According to r2SCAN+rVV10, S4 Tl2 Zn3 (No. 115) has a unit cell volume of 198.5 Å³ and a number of formula units Z of 1. At the PBE level, C1 Ir1 Mn3 (No. 115) shows a unit-cell volume (Z = 1) of 57.09 Å³. At the PBE level, Gd5 Sb2 Si2 (No. 64) shows a cell volume (36 atoms) of 960.5 Å³. At the SevenNet-l3i5 (machine-learned potential) level, Mg1 O3 Ti1 (No. 167) shows a conventional cell volume (hexagonal axes, Z = 6) of 315.0 Å³ and a volume per atom of 10.50 Å³. At the PET-OMat-S (machine-learned potential) level, As1 In4 N2 P1 (No. 82) shows a cell volume (Z = 2) of 339.0 Å³. According to GFN1-xTB (tight binding), Al2PAs (P3m1) has a unit cell volume of 257.6 Å³ and a number of atoms in the cell of 12. At the TPSS level, Li2SnN2 (P-3m1) shows a volume of the conventional unit cell (Z = 1) of 50.95 Å³. At the PET-OMat-S+D3(BJ) (machine-learned potential) level, Bi2 Sc2 Se3 Te3 (No. 8) shows a cell volume V (20 atoms) of 569.1 Å³ and a volume per atom of 28.46 Å³. At the r2SCAN+rVV10 level, N8 P4 Pb1 Sn1 (No. 160) shows a unit cell volume (hexagonal axes) of 1744 Å³ and a number of atoms in the cell of 126. At the PBE level, cubic perovskite KMgF3 shows a unit cell volume (Z = 1) of 66.23 Å³. At the SevenNet-l3i5 (machine-learned potential) level, V2InO6 (C2/m) shows a conventional cell volume (Z = 2) of 214.2 Å³ and a volume per atom of 11.90 Å³. At the r²SCAN level, Pr2AlGe6 (C2/m) shows a conventional cell volume of 774.0 Å³, a number of atoms in the cell of 36 and a volume per atom of 21.50 Å³. According to PBEsol, Mo4 Nb1 Ta1 (No. 164) has a conventional cell volume of 95.86 Å³, a number of formula units Z of 1 and a volume per atom of 15.98 Å³. At the PBEsol level, Sc5Co4Ni (P4/mmm) shows a volume of the unit cell of 146.4 Å³, a number of formula units Z of 1 and a volume per atom of 14.64 Å³. According to MACE-MPA-0 (machine-learned potential), LiNbO3-type ZnGeO3 (No. 161) has a cell volume (hexagonal axes) of 298.3 Å³ and a number of formula units Z of 6. According to HISS, Ca2SiGeO6 (Fm-3m) has a cell volume of 382.6 Å³ and a number of atoms in the cell of 40.